compound; space group; functional; remark; result
FeBe2Si; #225; r²SCAN; -; net magnetic moment 0.00 μB per formula unit
Gd5Lu3O12; #148; r²SCAN; the magnetic order is undecided; net moment 7.0 μB per formula unit